Simulation summary

At the HSE06 level, Be2SeTe (Cmmm) shows a calculated least direct gap of 3.27 eV.

According to r²SCAN, HoAu (Cmcm) has a states at the Fermi level per eV per atom of its element (Ho 5d) of 0.89 and a states at the Fermi level per eV per atom of its element (Au 5d) of 0.041.